Simulation summary

isotropic Eliashberg theory in r2SCAN gives Ti$_{3}$ZrN$_{3}$ (R3m) a superconducting temperature by isotropic Eliashberg theory in r2SCAN, with any correction for spin-orbit coupling of 3.2 K. isotropic Eliashberg theory in r2SCAN gives Ga$_{2}$Zn$_{2}$Ba (I4/mmm) (spin-orbit: if heavy) a superconducting temperature by isotropic Eliashberg theory in r2SCAN, with any correction for spin-orbit coupling of 1.6 K. isotropic Eliashberg theory in r2SCAN gives Nb$_{4}$Sc$_{3}$C$_{3}$N$_{4}$ (R$\bar{3}$m) (spin-orbit: if heavy) a superconducting temperature by isotropic Eliashberg theory in r2SCAN, with any correction for spin-orbit coupling of 12.8 K.